Calculated properties

| Formula | Symmetry | Method | Convex hull distance ΔE_hull [meV atom⁻¹] | Cohesive energy [eV per atom] | Density ρ [g/cm^3] |
|---|---|---|---|---|---|
| CsLiP2O6 | Fdd2 | r²SCAN | 0.0 | 5.07 | 3.24 |